intermetallic Rb₂CdPb in Cmcm by HSE06+D3 -> HSE06 bulk modulus 15 GPa, shear modulus calculated with the HSE06 hybrid functional 8 GPa, elastic modulus E at the HSE06 level 21 GPa, vm 1.4 km s⁻¹, G_min 4.7 GPa